Calculations on orthorhombic SnCdS2 [Pmmm, no. 47] with r²SCAN+rVV10 yield an electronic DOS in a window of about ±0.2 eV centered on the Fermi energy of 0.152 states/eV per atom and a Fermi-surface average of vF of 7.506 10⁵ m/s.
With HSE, we obtain for the (001) monoclinic Ti4Mo surface [P2_1/m, no. 11] (8.0-Å-thick slab) an electronic DOS in a window of about ±0.2 eV centered on the Fermi energy of 1.145 states/eV per atom.
With r²SCAN+D3(BJ), we obtain for NbO [Pm-3m] (at 10 GPa) an electronic DOS in a window of about ±0.2 eV centered on the Fermi energy of 0.326 states/eV per atom.
With HSE, we obtain for monoclinic CaAs2 [C2/m, no. 12] an electronic DOS in a window of about ±0.2 eV centered on the Fermi energy of 0.195 states/eV per atom.
With GGA-PBEsol, we obtain for orthorhombic Fe3Co3Pt2 [Fmmm, no. 69] (-0.75% (010) biaxial strain) an electronic DOS in a window of about ±0.2 eV centered on the Fermi energy of 1.010 states/eV per atom, a spin polarisation in the vicinity of the Fermi level of -42.39 %, a maximum spin magnetic moment on a single atom of 2.706 μ_B, a strain energy Es of 1.269 meV per atom and a ⟨σ∥⟩ (tension positive) of -2.199 GPa.
With LDA, we obtain for the (110) cubic HfIrCoIn surface [F-43m, no. 216] (6.7-Å-thick slab) an electronic DOS in a window of about ±0.2 eV centered on the Fermi energy of 0.769 states/eV per atom and a maximum spin magnetic moment on a single atom of 0.000 μ_B.
With r²SCAN, we obtain for orthorhombic Ag3Au5 [Amm2, no. 38] an electronic DOS in a window of about ±0.2 eV centered on the Fermi energy of 0.282 states/eV per atom.
Calculations on HfNi2Ru4Zn [Amm2] (-1.5% biaxial strain in the (001) plane) with r²SCAN yield an electronic DOS in a window of about ±0.2 eV centered on the Fermi energy of 0.874 states/eV per atom, a strain energy Es of 6.309 meV per atom and a ⟨σ∥⟩ (tension positive) of -5.039 GPa.
With r²SCAN, we obtain for beta-Pt2Si ([0001]–[1-100] shear strain: +3.38%) an electronic DOS in a window of about ±0.2 eV centered on the Fermi energy of 0.199 states/eV per atom, a strain energy Es of 4.947 meV per atom and a τ of 3.191 GPa.
With GGA-PBEsol, we obtain for the (11-20) hexagonal TiZnGa surface [P6_3/mmc, no. 194] (6.3-Å-thick slab) an electronic DOS in a window of about ±0.2 eV centered on the Fermi energy of 0.917 states/eV per atom.
With HISS, we obtain for the (10-10) hexagonal Sc2ZnAl3 surface [P6_3/mmc, no. 194] (13.8-Å-thick slab) an electronic DOS in a window of about ±0.2 eV centered on the Fermi energy of 0.543 states/eV per atom.
With revTPSS, we obtain for La2TiAlSe6 [Fm-3m] an electronic DOS in a window of about ±0.2 eV centered on the Fermi energy of 0.636 states/eV per atom.